First-principles data

Task: estimate the MS-B86bl result for AlAu2CuTe4 (C2) (remark: doubtful: it includes the strain energy of another functional's geometry).
Answer: total-energy difference E − E(ordered I-42m) 6.267 meV atom⁻¹